First-principles data

Q: What does r²SCAN with HSE06 band edges give for a vacant oxygen site in pseudowollastonite-type SrSiO$_{3}$ (site 8f at 0.22 0.41 0.38, in the growth that favours it most) (remark: further charges may be stable)?
A: The formation energy with Fermi level at valence band top (charge +2) is -3.44 eV, the formation energy with Fermi level at valence band top (charge +1) is -1.92 eV and the formation energy with Fermi level at valence band top (charge 0) is 1.02 eV.

Task: estimate the r²SCAN+rVV10 with HSE06 band edges result for a vacant beryllium site in alpha-BeI$_{2}$ (in equilibrium with the phases into which the crystal would decompose).
Answer: formation energy with Fermi level at valence band top (charge +2) 3.34 eV, formation energy with Fermi level at valence band top (charge +1) 2.92 eV, formation energy with Fermi level at valence band top (charge 0) 3.24 eV, formation energy with Fermi level at valence band top (charge -1) 4.46 eV and formation energy with Fermi level at valence band top (charge -2) 6.76 eV

Q: What does r²SCAN with HSE06 band edges give for silicon at the arsenic position in alpha-quartz-type GaAsO$_{4}$ [P3$_{1}$21, trigonal] (in the growth that favours it most) (remark: further charges may be stable)?
A: The formation energy with Fermi level at valence band top (charge 0) is 1.86 eV and the formation energy with Fermi level at valence band top (charge -1) is 4.38 eV.

Q: What does r²SCAN+rVV10 with HSE06 band edges give for Sn on Sb's site in BaAgSb [P63/mmc] (in the growth that favours it most)?
A: The formation energy with Fermi level at valence band top (charge 0) is 0.27 eV and the formation energy with Fermi level at valence band top (charge -1) is 0.28 eV.

Task: estimate the r²SCAN with HSE06 band edges result for manganese at the hafnium position in Hf$_{3}$O$_{3}$N$_{2}$ [Cm, monoclinic] (site 2a at 0.05 0 0.68, in the growth that favours it most).
Answer: formation energy with Fermi level at valence band top (charge +3) 2.02 eV, formation energy with Fermi level at valence band top (charge +2) 2.13 eV, formation energy with Fermi level at valence band top (charge +1) 2.45 eV, formation energy with Fermi level at valence band top (charge 0) 3.09 eV, formation energy with Fermi level at valence band top (charge -1) 4.38 eV and formation energy with Fermi level at valence band top (charge -2) 7.05 eV

Task: estimate the r²SCAN with HSE06 band edges result for chlorine at the oxygen position in anhydrite (CaSO$_{4}$) [Cmcm, orthorhombic] (site 8g at 0.17 0.51 0.25, in the growth that favours it most).
Answer: formation energy with Fermi level at valence band top (charge +1) -0.49 eV, formation energy with Fermi level at valence band top (charge 0) 2.84 eV and formation energy with Fermi level at valence band top (charge -1) 6.77 eV

Q: What does r²SCAN with HSE06 band edges give for a vacant barium site in cubic SnBaO$_{3}$ [Pm$\bar{3}$m, cubic] (in the growth that favours it most)?
A: The formation energy with Fermi level at valence band top (charge +2) is 4.42 eV, the formation energy with Fermi level at valence band top (charge -1) is 5.31 eV and the formation energy with Fermi level at valence band top (charge -2) is 6.08 eV.

Task: estimate the r²SCAN with HSE06 band edges result for lead at the bismuth position in tetragonal β-Bi$_{2}$O$_{3}$ (in the growth that favours it most).
Answer: formation energy with Fermi level at valence band top (charge +1) -0.07 eV, formation energy with Fermi level at valence band top (charge 0) 1.17 eV and formation energy with Fermi level at valence band top (charge -1) 2.14 eV

Task: estimate the r²SCAN with HSE06 band edges result for lithium at the zinc position in double perovskite MoZnBa$_{2}$O$_{6}$ (in the growth that favours it most).
Answer: formation energy with Fermi level at valence band top (charge -1) 1.72 eV

Q: What does r²SCAN with HSE06 band edges give for a vacant chromium site in zircon-type CrCaO$_{4}$ (in the growth that favours it most)?
A: The formation energy with Fermi level at valence band top (charge +2) is 2.13 eV, the formation energy with Fermi level at valence band top (charge +1) is 2.77 eV, the formation energy with Fermi level at valence band top (charge 0) is 5.63 eV, the formation energy with Fermi level at valence band top (charge -1) is 9.43 eV and the formation energy with Fermi level at valence band top (charge -2) is 13.15 eV.

Task: estimate the r²SCAN+rVV10 with HSE06 band edges result for Zr on Tm's site in CsTmZnTe3 [Cmcm] (in the growth that favours it most).
Answer: formation energy with Fermi level at valence band top (charge +1) -0.75 eV, formation energy with Fermi level at valence band top (charge 0) 0.39 eV and formation energy with Fermi level at valence band top (charge -1) 2.24 eV

Q: What does r²SCAN with HSE06 band edges give for F on O's site in Ba2WO3F4 [Cc] (site 4a at 0.06 0.41 0.18, in the growth that favours it most)?
A: The formation energy with Fermi level at valence band top (charge +1) is -3.62 eV and the formation energy with Fermi level at valence band top (charge -1) is 5.25 eV.